Q: What does hybrid DFT (HSE06) give for SrPbC4N4S4 (C2)?
A: The volume of the conventional unit cell (28 atoms) is 549.4 Å³ and the volume per atom is 19.62 Å³.

Task: estimate the r2SCAN+rVV10 result for trigonal Sc2Ge2O5 (P-3m1, trigonal).
Answer: volume of the unit cell (Z = 1) 115.7 Å³ and volume per atom 12.85 Å³

Q: What does PET-MAD-S 1.6 (machine-learned potential) give for orthorhombic PdAuSn8 (C222, orthorhombic)?
A: The unit-cell volume is 497.7 Å³, the number of atoms in the cell is 20 and the volume per atom is 24.88 Å³.

Q: What does r2SCAN+rVV10 give for hexagonal YZrNi4Al2 (P-6m2, hexagonal)?
A: The unit cell volume (Z = 1) is 122.1 Å³.

Q: What does r2SCAN+rVV10 give for BiIn2GaS6 (P21/m)?
A: The unit cell volume (Z = 2) is 466.0 Å³ and the volume per atom is 23.30 Å³.

Q: What does DFT (PBEsol) give for monoclinic HgAlGaS4 (P2, monoclinic)?
A: The volume of the unit cell (14 atoms) is 310.3 Å³ and the volume per atom is 22.16 Å³.

Q: What does HSEsol give for tetragonal HfAg2Au (I4/mmm, tetragonal)?
A: The volume of the conventional unit cell (Z = 2) is 140.1 Å³.

Task: estimate the DFT (r2SCAN) result for cubic FeIr7 (Fm-3m, cubic).
Answer: conventional cell volume 449.0 Å³, number of atoms in the cell 32 and volume per atom 14.03 Å³